First-principles data

formula & space group & method & remark & result \\
\hline
MgAg2GeS4 & I-4 & PBEsol & - & volume of the unit cell (16 atoms) 348.3 Å³ \\
Mg8SeSTe6 & Pm & PET-OMat-S (machine-learned potential) & - & volume of the unit cell 509.0 Å³; number of formula units Z 1 \\
SiGe7 & I-42m & PBEsol & - & volume of the unit cell 358.8 Å³; number of atoms in the cell 16; volume per atom 22.42 Å³ \\
zinc fluorozirconate & R-3 & r²SCAN & - & volume of the unit cell (hexagonal axes, 24 atoms) 345.1 Å³ \\
elemental gallium & R-3m & PET-OMat-S (machine-learned potential) & - & volume of the unit cell (hexagonal axes, 36 atoms) 823.4 Å³ \\
ZrSi2O6 & C222 & PBEsol & - & volume of the unit cell (Z = 2) 308.6 Å³ \\
BaPbCa2SbBiS & I4mm & PBEsol & - & volume of the unit cell (Z = 2) 461.3 Å³ \\
AgLaSn & I4/mmm & SevenNet-0 (machine-learned potential) & - & volume of the unit cell (Z = 4) 332.7 Å³ \\
PtNiCu2 & Cm & EAM (force field) & - & volume of the unit cell 93.86 Å³; number of atoms in the cell 8 \\
CaPtGe & Imm2 & HSE06 & - & volume of the unit cell (Z = 4) 237.9 Å³ \\
InGa3Al4N8 & R3m & HSE06 & - & volume of the unit cell (hexagonal axes) 545.0 Å³; number of formula units Z 3 \\
M'-type lutetium orthotantalate & - & r²SCAN & - & volume of the unit cell (Z = 2) 142.7 Å³ \\
CdSiPBi & I212121 & MACE-MPA-0 (machine-learned potential) & doubtful: it relaxed to a cell whose proportions differ from the given one's by over 8% & volume of the unit cell 436.2 Å³; number of formula units Z 4; volume per atom 27.26 Å³ \\
face-centered cubic platinum & - & MACE-MPA-0 (machine-learned potential) & - & volume of the unit cell 62.88 Å³; number of atoms in the cell 4 \\
MgLi2SiS4 & Aem2 & PBEsol & - & volume of the unit cell (32 atoms) 645.1 Å³ \\
naquite (iron monosilicide) & - & r²SCAN & - & volume of the unit cell 85.44 Å³; number of atoms in the cell 8 \\
SrAu4Ga & Cmcm & r²SCAN & - & volume of the unit cell 495.8 Å³; number of formula units Z 4; volume per atom 20.66 Å³ \\
ordered Sn0.5Ge0.5S & P21/c & r2SCAN+rVV10 & - & volume of the unit cell 365.4 Å³; number of atoms in the cell 16; volume per atom 22.84 Å³ \\
NbTa2W3 & P4/mmm & r²SCAN & - & volume of the unit cell (6 atoms) 100.8 Å³; volume per atom 16.80 Å³ \\
ordered ZrTaSi0.25Ge0.75 & Amm2 & r2SCAN+D3(BJ)-ATM & - & volume of the unit cell 440.2 Å³; number of atoms in the cell 24 \\
RbKAgAs & P21/m & PBEsol+D3 & - & volume of the unit cell (8 atoms) 235.7 Å³; volume per atom 29.46 Å³ \\
cadmium carbodiimide & R-3m & LDA & - & volume of the unit cell (hexagonal axes, 12 atoms) 151.6 Å³ \\
CaCd2TeO6 & R3 & PBEsol & - & volume of the unit cell (hexagonal axes) 394.8 Å³; number of atoms in the cell 30; volume per atom 13.16 Å³ \\
MgCd2ZnTe4 & I-4 & PET-MAD-S 1.6 (machine-learned potential) & - & volume of the unit cell 527.7 Å³; number of formula units Z 2 \\